formula & space group & case & theory & electronic heat capacity coefficient γ [mJ/(mol K²)] & expt. \\
\hline
Sc$_2$RuAgC & P4/mmm & - & PBEsol+DMFT & 8.170 & - \\
NiPtAl2 & Fm-3m & - & PBEsol+DMFT & 3.832 & - \\
Co$_3$Rh$_5$ & P4/mmm & lattice fixed to that of Co$_3$Pt$_5$ & PBEsol+DMFT & 90.96 & - \\
Ta2WMoP4 & Amm2 & - & PBEsol+DMFT & 7.416 & - \\
TiAuZn$_4$ & P6/mmm & - & PBEsol+DMFT & 8.964 & - \\
Zr$_2$Ti$_2$PbAs & I4mm & lattice fixed to that of Zr$_2$Ti$_2$PbSb & PBEsol+DMFT & 16.590 & - \\
Ta$_2$V & I4/mmm & - & PBEsol+DMFT & 12.651 & - \\
Hf$_2$NbAlC$_4$ & Pmmm & - & PBEsol+DMFT & 2.624 & - \\
D022 VPt$_3$ & - & under uniaxial strain of -0.75% in the [110] direction & PBEsol+DMFT & 17.320 & - \\
(001) Pt$_5$Ni$_4$ surface & C2/m & 15.1 Å thick film & PBEsol+DMFT & 64.224 & - \\
V$_2$GaC & R$\bar{3}$m & - & PBEsol+DMFT & 6.672 & - \\
IrCo$_2$PdGa$_4$ & C2/m & R$\bar{3}$m configuration & PBEsol+DMFT & 43.088 & - \\
ordered NbGa$_{0.5}$Al$_{1.5}$ & R$\bar{3}$m & - & PBEsol+DMFT & 4.383 & - \\
MgNiSi & P4/nmm & - & PBEsol+DMFT & 3.519 & - \\
CaRh$_3$Sn$_2$ & P6/mmm & lattice fixed to that of CaRh$_3$Ge$_2$ & PBEsol+DMFT & 4.386 & - \\
Nb$_2$C & P$\bar{3}$m1 & - & PBEsol+DMFT & 2.919 & NbC0.5 (alloy, orthorhombic): Sommerfeld coefficient = 0.839 mJ/(mol K²) \\
Co$_2$PtNi & Amm2 & -1.5% (100) biaxial strain & PBEsol+DMFT & 73.32 & - \\
Pt$_4$Ni$_3$Sn & I4/mmm & - & PBEsol+DMFT & 65.200 & - \\
KScRu2O6 & Imm2 & - & PBEsol+DMFT & 70.48 & - \\
BaPd2Si & R-3m & - & PBEsol+DMFT & 5.256 & - \\
pyrite-type PdSe$_2$ & - & - & PBEsol+DMFT & 5.550 & - \\
C15 ZrCo$_2$ & Fd$\bar{3}$m & - & PBEsol+DMFT & 13.239 & - \\
InGa$_2$TiP$_4$ & P$\bar{4}$2m & - & PBEsol+DMFT & 17.240 & - \\
NiCo$_3$ & Pm$\bar{3}$m & - & PBEsol+DMFT & 79.96 & - \\